{"formula": "DyVO4", "sg": "I41/amd", "case": "electrons", "xc": "r2SCAN with spin–orbit coupling", "thermoelectric power at room temperature and a carrier density of 1e+18 cm⁻³ [μV K⁻¹]": -515, "thermoelectric power at room temperature and a carrier density of 1e+19 cm⁻³ [μV K⁻¹]": -319, "thermoelectric power at room temperature and a carrier density of 1e+20 cm⁻³ [μV K⁻¹]": -140, "thermoelectric power at room temperature and a carrier density of 1e+21 cm⁻³ [μV K⁻¹]": -38}
{"formula": "Ba4Te2SeS", "sg": "P2/m", "case": "electrons", "xc": "r2SCAN with spin–orbit coupling", "thermoelectric power at room temperature and a carrier density of 1e+18 cm⁻³ [μV K⁻¹]": -497, "thermoelectric power at room temperature and a carrier density of 1e+19 cm⁻³ [μV K⁻¹]": -301, "thermoelectric power at room temperature and a carrier density of 1e+20 cm⁻³ [μV K⁻¹]": -126, "thermoelectric power at room temperature and a carrier density of 1e+21 cm⁻³ [μV K⁻¹]": -33}